Task: estimate the r²SCAN+U result for trirutile WCr₂O₆.
Answer: me* (DOS) 1.2 m0, CB effective density of states at 300 K 3.1e+19 per cm³, separation between the lowest conduction band and the next one of the same spin 0.41 eV, mh* 6.3 m0, mh* (DOS) 14 m0 and effective density of states for holes at T = 300 K 1.3e+21 per cm³

Task: estimate the r2SCAN result for Pu₃CrRb₂O₁₂ [C2/m, monoclinic].
Answer: me* (DOS) 2.1 m0, CB effective density of states at 300 K 7.8e+19 per cm³, separation between the lowest conduction band and the next one of the same spin 0.08 eV, separation between the spin-up and spin-down conduction band minima 0.71 eV, mh* 4.0 m0 and mh* (DOS) 3.1 m0

Q: What does r²SCAN+rVV10 give for NpSrNaBr₆ [P-31c, trigonal]?
A: The me* (DOS) is 18 m0, the CB effective density of states at 300 K is 2e+21 per cm³, the separation between the lowest conduction band and the next one of the same spin is 0.00 eV, the separation between the spin-up and spin-down conduction band minima is 0.79 eV, the mh* (DOS) is 8.6 m0 and the effective density of states for holes at T = 300 K is 6.3e+20 per cm³.

Task: estimate the r²SCAN+rVV10 result for TaK₂Cl₆ [I4/mmm, tetragonal].
Answer: me* (DOS) 2.7 m0, CB effective density of states at 300 K 1.1e+20 per cm³, separation between the lowest conduction band and the next one of the same spin 0.04 eV, mh* 36 m0, mh* (DOS) 16 m0 and effective density of states for holes at T = 300 K 1.7e+21 per cm³

Q: What does r²SCAN+rVV10 give for Sn₄GeSe₆ [Cc, monoclinic]?
A: The me* (DOS) is 1.7 m0, the CB effective density of states at 300 K is 5.5e+19 per cm³, the splitting between the lowest and second-lowest conduction bands is 0.25 eV, the mh* is 0.46 m0, the mh* (DOS) is 1.6 m0 and the effective density of states for holes at T = 300 K is 5e+19 per cm³.

Task: estimate the r²SCAN+rVV10 result for Ca₃Te₂S [P-3m1, trigonal].
Answer: me* (DOS) 1.0 m0, CB effective density of states at 300 K 2.5e+19 per cm³, splitting between the lowest and second-lowest conduction bands 1.43 eV, mh* 0.60 m0, mh* (DOS) 0.97 m0 and effective density of states for holes at T = 300 K 2.4e+19 per cm³

Q: What does r²SCAN+rVV10 give for C₁₈H₄₂O₂OsP₂ [P-1, triclinic]?
A: The me* (DOS) is 20 m0, the CB effective density of states at 300 K is 2.3e+21 per cm³, the splitting between the lowest and second-lowest conduction bands is 0.50 eV, the mh* (DOS) is 20 m0, the effective density of states for holes at T = 300 K is 2.3e+21 per cm³ and the energy separation between the two highest valence bands is 0.55 eV.

Q: What does r²SCAN+rVV10 give for SbXe2F9 [Cc]?
A: The me* (DOS) is 2.2 m0, the CB effective density of states at 300 K is 8e+19 per cm³, the splitting between the lowest and second-lowest conduction bands is 0.19 eV, the mh* is 29 m0, the mh* (DOS) is 23 m0 and the effective density of states for holes at T = 300 K is 2.7e+21 per cm³.

Task: estimate the r2SCAN result for HfNb3(PO4)6 [R3].
Answer: me* (DOS) 5.9 m0, CB effective density of states at 300 K 3.6e+20 per cm³, separation between the lowest conduction band and the next one of the same spin 0.02 eV, separation between the spin-up and spin-down conduction band minima 0.15 eV, mh* 10 m0 and mh* (DOS) 7.6 m0

Q: What does r²SCAN+U give for Ni₇Ba₆F₂₆ [Immm, orthorhombic]?
A: The me* (DOS) is 6.1 m0, the CB effective density of states at 300 K is 3.8e+20 per cm³, the separation between the lowest conduction band and the next one of the same spin is 0.06 eV, the separation between the spin-up and spin-down conduction band minima is 0.16 eV, the mh* is 7.3 m0 and the mh* (DOS) is 5.7 m0.

Q: What does r²SCAN+rVV10 give for Cs3KTe2 [P-4m2]?
A: The me* (DOS) is 0.33 m0, the CB effective density of states at 300 K is 4.8e+18 per cm³, the splitting between the lowest and second-lowest conduction bands is 0.56 eV, the mh* is 2.7 m0, the mh* (DOS) is 2.6 m0 and the effective density of states for holes at T = 300 K is 1e+20 per cm³.

Task: estimate the r²SCAN+rVV10 result for PtC₈H₁₂S₄ [P-1, triclinic].
Answer: me* (DOS) 2.9 m0, CB effective density of states at 300 K 1.3e+20 per cm³, splitting between the lowest and second-lowest conduction bands 2.28 eV, mh* 0.91 m0, mh* (DOS) 1.1 m0 and effective density of states for holes at T = 300 K 2.9e+19 per cm³

Task: estimate the r²SCAN+rVV10 result for Sr₄SbS₂ [Cmcm, orthorhombic].
Answer: me* (DOS) 0.42 m0, CB effective density of states at 300 K 6.7e+18 per cm³, separation between the lowest conduction band and the next one of the same spin 0.18 eV, mh* 6.9 m0, mh* (DOS) 7.7 m0 and effective density of states for holes at T = 300 K 5.3e+20 per cm³

Q: What does r²SCAN+rVV10 give for CuFr₅O₂Se [P4/mmm, tetragonal]?
A: The me* (DOS) is 0.44 m0, the CB effective density of states at 300 K is 7.4e+18 per cm³, the splitting between the lowest and second-lowest conduction bands is 1.36 eV, the mh* is 2.5 m0, the mh* (DOS) is 11 m0 and the effective density of states for holes at T = 300 K is 8.6e+20 per cm³.

Task: estimate the r²SCAN+U result for V₂LuO₆ [P-1, triclinic].
Answer: me* (DOS) 17 m0, CB effective density of states at 300 K 1.8e+21 per cm³, separation between the lowest conduction band and the next one of the same spin 0.00 eV, mh* 17 m0, mh* (DOS) 18 m0 and effective density of states for holes at T = 300 K 1.9e+21 per cm³

Q: What does r²SCAN+rVV10 give for InNaFr₂Cl₆ [Fm-3m, cubic]?
A: The me* (DOS) is 0.46 m0, the CB effective density of states at 300 K is 7.9e+18 per cm³, the splitting between the lowest and second-lowest conduction bands is 2.78 eV, the mh* is 2.7 m0, the mh* (DOS) is 9.5 m0 and the effective density of states for holes at T = 300 K is 7.4e+20 per cm³.